Computed values

Within DFT (PBE), intermetallic SrSnBi2 (No. 139) is found to have a volume of the unit cell of 512.5 Å³ and a number of formula units Z of 4.